At the HSE06 level, a scandium-on-hafnium substitution paired with an yttrium-on-hafnium substitution (Sc_Hf–Y_Hf) in ordered Hf0.5Zr0.5O2 (No. 7) (alloy with ordered site occupancy) shows a net spin magnetic moment ms at defect charge 0 of 0 Bohr magnetons and a net spin magnetic moment ms at defect charge -2 of 0 Bohr magnetons.
According to mBEEF, Sc4As2SbSe (No. 10) (biaxial ε∥ = +3.6%, (001) plane) has a mean density of states in a window of roughly ±0.2 eV centred on EF of 0.310 states/eV per atom.
According to r2SCAN, zinc blende MgSe (No. 216) (temperature: 300) has a lattice thermal conductivity along the c axis at 300 K (BTE, r2SCAN) of 26.88 W/mK.
According to r²SCAN+rVV10, R-3m Bi(0001) on Pmmn Ag3Sn(100) has a work of separation (WoS) of 0.75 J m-2, a shortest distance across the interface of 2.88 Å and a work function of Bi minus that of Ag3Sn of -0.42 eV.
According to r2SCAN, NiIr6Ga5 (No. 71) has an average QTAIM atomic volume of Ni of 9.7 Å³, an average QTAIM atomic volume of Ir of 17.6 Å³ and an average QTAIM atomic volume of Ga of 9.6 Å³.
According to LDA, Mo3RuN4 (No. 164) has a heat of formation of -0.58 eV/atom.
According to r²SCAN+rVV10, a-Al–Hf–Y–Zr–O (10.6 at.% Al, 10.2 at.% Hf, 8 at.% Y, 7.7 at.% Zr and 63.6 at.% O) (remark: a learned potential made the glass) has an ion-clamped dielectric constant of 4.01 and a static dielectric constant ε0 of 18.0.
At the LDA level, the (11-20) surface of Al4PAsSb2 (P3m1) (8.3 Å film) shows a theoretical lowest direct bandgap of 1.245 eV.